| Formula | Space group | Theory | Result |
|---|---|---|---|
| AlLiPt2 | I4/mmm | r2SCAN | Re(ε) at 633 nm -9.9; imaginary permittivity ε″ at 633 nm 17 |
| Y5Bi4Se | I4/m | r2SCAN+rVV10 | ρλ along the worst axis 37.9 ×10⁻¹⁶ Ω m² |